As4Se2S3 (#15); r2SCAN+D4; volumetric mass density: 3.94 g/cc; formation energy with respect to competing phases: 92 meV per atom
Sr2Zn5Ga (#63); DFT (r2SCAN); σ_abs/V for a small spherical nanoparticle in water at λ = 400–700 nm: 23 μm²/μm³; σ_abs/V for a small spherical nanoparticle in water at λ = 700–1350 nm: 4.4 μm²/μm³
FeAl3Si2(001) (Pbcn)/Ba2PbO4(001) (I4/mmm) interface; r2SCAN+rVV10 (remark: this method failed a lab check: work of separation); ideal work of separation: 2.74 J/m^2
MnFe2Ni3 (P4/nmm); MEAM (force field) (remark: without LO-TO splitting); highest Γ-point phonon frequency: 270 cm⁻¹
BaSrMgBi2 (Cmc21), at 600 K; r2SCAN+rVV10; frequency at 50% cumulative lattice thermal conductivity for 100 nm grains: 37 cm⁻¹; frequency at 90% cumulative lattice thermal conductivity for 100 nm grains: 78 cm⁻¹
Be (#194); HSE06+D3; K_0: 136 GPa; vs observed: bulk modulus = 114.3 GPa (single crystal, 300 K, Reuss value from measured single-crystal elastic constants)
SnSiS2Se2 (C2); DFT (r2SCAN); electron band mass: 0.89 m0
Dy3Cu4Sn4 (#71); DFT (r2SCAN); CIELAB lightness L*: 75; a*: -1; CIE 1976 b* coordinate: -2; chroma C*: 2
MoNiIr (Imm2); DFT (r2SCAN); V_zz at the Ni nucleus: 1.03 ×10²¹ V/m²; η_Q(Ni): 0.64
Na3Mo(PO4)2 (#164); r2SCAN+U; average on-site plus induced spin moment μ_s per Mo: 3 μ_B
La3CoGaS7 (#173), calculated at 300 K; DFT (r2SCAN); cubic force at classical thermal amplitudes (% of harmonic): 19; four-phonon percentage of the total scattering rate of heat-carrying phonons: 7; wave-like tunneling share of κ_L in percent: 18
SrBi2O6 (#162); hybrid DFT (HSE06); calculated energy band gap: 2.77 eV; vs observed: optical gap = 2.0 eV (diffuse reflectance)
Al2S3 (Cc), at 300 K; DFT (r2SCAN); phononic part of the thermal conductivity: 9.6 W/(m K); isotopically pure lattice thermal conductivity: 9.7 W/(m K); phonon thermal conductivity κ_ph in grains of size 100 nm: 5.3 W/(m K); lattice thermal diffusivity: 6.1 mm²/s; volumetric heat capacity at constant volume: 1.58 MJ/(m³ K); heat-capacity-weighted anharmonic phonon linewidth as a percentage of frequency: 0.84
Ba2Au3ZnIn4 (#115); DFT (r2SCAN); V_zz at the Ba nucleus: 3.62 ×10²¹ V/m²; η_Q(Ba): 0.08; Ba quadrupolar coupling magnitude: 20.6 MHz; position of the highest-frequency peak in the barium NQR spectrum: 10.3 MHz; V_zz at the Zn nucleus: -2.20 ×10²¹ V/m²; η_Q(Zn): 0.00
SrCaZn3 (Cmcm); DFT (r2SCAN); ΔE_f: -0.25 eV per atom
IrB (P-6m2); DFT (r2SCAN); unscreened plasma energy of the conduction electrons: 5.21 eV; lowest bare plasma energy over all polarisations: 4.01 eV; lowest volume plasmon energy E_p: 13.03 eV; opaque-surface solar absorptance α_sol: 44 %; width of the hyperbolic frequency range: 0.00 eV
Sr3Sc2O5Cl2 (#139); DFT (r2SCAN); K_0: 81 GPa
Ca2GaGe (#38); DFT (r2SCAN); Ge 4p electron count per atom (filled states): 3.7; Ge 4p-band center vs. E_F (occupied states): -1.92 eV
Ga4SnSb2Se (#121); mBJ; electron band mass: 0.05 m0
C13H10N4S (C2/c); r2SCAN+rVV10; elastic stiffness C44: 6.8 GPa; elastic stiffness C55: 3.8 GPa; elastic stiffness C66: 8.7 GPa; elastic stiffness C15: 1.9 GPa; elastic stiffness C25: 1.6 GPa; elastic stiffness C35: 1.4 GPa
ordered Hf0.5Zr0.5O2 (#65); DFT (r2SCAN); Hf–O nearest-neighbor distance: 2.09 Å; Zr–O nearest-neighbor distance: 2.10 Å
jadeite (NaAlSi2O6), CB electrons; r2SCAN + SOC; highest power factor normalised by the relaxation time at room temperature: 2.8 ×10¹⁰ W/(m K² s); highest power factor normalised by the relaxation time at 600 K: 7.7 ×10¹⁰ W/(m K² s); highest power factor normalised by the relaxation time at 900 K: 14 ×10¹⁰ W/(m K² s)
La2Pt4InSb3 (#115); DFT (r2SCAN); avg. Bader vol. (La): 22.8 Å3; avg. Bader vol. (Pt): 24.5 Å3; avg. Bader vol. (In): 18.8 Å3; avg. Bader vol. (Sb): 21.6 Å3
Ti3Co2NiCuIn (Pmm2); DFT (r2SCAN) (remark: the magnetic order is undecided); magnetic moment: 0.00 Bohr magnetons per atom